Simulation summary

Within DFT (PBEsol), Mg₂Cd₂HgSeTe₄ (Cm) is found to have a lowest optical phonon frequency at Γ (imaginary shown as negative) of 22.54 cm^-1.